lanthanum molybdenum oxide (LaMoO4) (space group I41/a) by HSE06 → size of the largest magnetic moment inside any molybdenum atomic sphere 0.45 μB
Sc5SeS4 (space group R-3m) by r²SCAN → free-carrier plasma frequency 4.9 eV, Fermi velocity v_F (rms) 0.54 ×10⁶ m/s, sum of the spin-up and spin-down DOS at the Fermi energy 0.58 per eV per atom, λ_ep 0.84, transport electron-phonon coupling constant 1.09, phonon energy at which the cumulative transport electron-phonon coupling reaches half its total 15 meV
Ba4Mg(CN2)4F2 (space group P21/c), p-type carriers by r2SCAN + SOC → Seebeck coefficient S at T = 600 K and doping concentration 1e+18 cm⁻³ 700 μV/K, Seebeck coefficient S at T = 600 K and doping concentration 1e+19 cm⁻³ 502 μV/K, Seebeck coefficient S at T = 600 K and doping concentration 1e+20 cm⁻³ 305 μV/K, Seebeck coefficient S at T = 600 K and doping concentration 1e+21 cm⁻³ 118 μV/K
MnPdPt2O6 (space group Cmmm) by HISS (remark: not the ground state) → maximum spin magnetic moment on a single atom 4.518 μB, mixing energy relative to MnPt3O6 and MnPd3O6 in the Cmmm structure -80.22 meV per atom
Sb2Te(0001) (P-3m1)/Sb2S3(100) (Pnma) by r2SCAN+rVV10 → shortest film–substrate distance 3.41 Å, interface dipole potential 0.02 eV
Cr3Ni5 (space group Cmmm) by r²SCAN → real part of the dielectric constant at a wavelength of 633 nm 7.3, Im(ε) at 633 nm 29
Ti2VZn (space group P4/mmm) by r²SCAN → Zn quadrupolar asymmetry parameter η_Q 0.00, Zn quadrupolar coupling magnitude 4.48 MHz, Zn NQR frequency ν_NQR (highest line) 1.35 MHz
Si0.8Al0.2O0.76N0.76/GaN interface by r²SCAN (remark: a learned potential made the glass) → gate dielectric density 2.576 g cm⁻³, electronic dielectric constant of the gate insulator 2.961
O0.5714In0.1429Ga0.1429Zn0.1429 glass, Ru_{i} defect, site-averaged by HSE06 (remark: this method missed its lab check; a learned potential made the glass; only 3 of 6 sites gave a value) → E_t − E_V, vertical transition 0 → +1 2.22 eV, vertical transition level (0 → +1), depth below the conduction band minimum 0.53 eV
KMgHF2 (space group Pmma) by DD-r2SCANH → lowest direct band-to-band transition energy minus band gap in DD-r2SCANH 0.00 eV
sodium palladium tin selenide (Na2PdSnSe4) (space group I4/mcm), (110)-oriented surface by r²SCAN → γ_surf 0.22 J m⁻²
Ti2TaNbNi2Al10 (space group I4/mmm) by HSE06 → density of states N(E) averaged over approximately E_F ± 0.4 eV 0.418 states/eV per atom, spin polarization near the Fermi level -17.96 %, maximum spin magnetic moment on a single atom 1.076 μB
Ba2CaWO6 (barium calcium tungstate) (space group I4/m) by r²SCAN → mean phonon frequency ⟨ω⟩ for Ba atoms 92 cm⁻¹, mean phonon frequency ⟨ω⟩ for Ca atoms 265 cm⁻¹, mean phonon frequency ⟨ω⟩ for W atoms 190 cm⁻¹, mean phonon frequency ⟨ω⟩ for O atoms 386 cm⁻¹
BaGeS3 (space group P21/c) by r2SCAN+rVV10 → nearest-neighbour bond length d(Ge–S) 2.16 Å, nearest-neighbour bond length d(Ba–S) 3.21 Å
Na2SrMg(PO4)2 (space group C2/c) by r²SCAN → single-crystal elastic constant C46 1.0 GPa
Bi2GeO5 (space group Cmc21) by r²SCAN → density ρ 8.09 g cm⁻³, decomposition energy ΔE_d (compound minus competing phases) 9 meV per atom, cohesive energy 4.36 eV per atom